Cl$_{6}$GaLiPt (P-31c, No. 163) | MACE-MPA-0 (machine-learned potential) | unit cell volume (18 atoms) 381.1 Å³
InS$_{3}$Sb (Pnma, No. 62) | r²SCAN+rVV10 | unit cell volume 473.8 Å³ | number of formula units Z 4
BaN$_{8}$OSi$_{6}$ (Imm2, No. 44) | r2SCAN meta-GGA | unit cell volume 382.1 Å³ | number of atoms in the cell 32
EuO$_{4}$PbSi (P2$_{1}$2$_{1}$2$_{1}$, No. 19) | PBE+U | unit cell volume 425.0 Å³ | number of formula units Z 4
Al$_{3}$SiSr (I4mm, No. 107) | r2SCAN meta-GGA | unit cell volume (Z = 2) 212.1 Å³ | volume per atom 21.21 Å³
hexagonal lanthanum oxysulphide | DFT (PBE) | unit cell volume 99.75 Å³ | number of formula units Z 1
GeSSe (P4$_{2}$mc, No. 105) | vdW-DF-cx | unit cell volume (Z = 2) 140.4 Å³
Ni2HfSi (Pnma) | r2SCAN meta-GGA | unit cell volume (Z = 4) 213.8 Å³